| Formula | Symmetry | Functional | Result |
|---|---|---|---|
| triclinic NaTbP2S6 | P-1 | DFT (r2SCAN) | first-neighbor distance r(P–S) 2.01 Å; first-neighbor distance r(Tb–S) 2.79 Å; first-neighbor distance r(Na–S) 2.86 Å |
| monoclinic Rh4Ge3As | Pm | DFT (r2SCAN) | first-neighbor distance r(Rh–As) 2.45 Å; first-neighbor distance r(Rh–Ge) 2.45 Å |
| monoclinic Ba3Mg7Ga4 | C2/m | DFT (r2SCAN) | first-neighbor distance r(Mg–Ga) 2.83 Å; first-neighbor distance r(Ba–Ga) 3.43 Å |
| trigonal CaYPuO6 | P-31c | DFT (r2SCAN) | first-neighbor distance r(Pu–O) 2.00 Å; first-neighbor distance r(Y–O) 2.26 Å; first-neighbor distance r(Ca–O) 2.42 Å |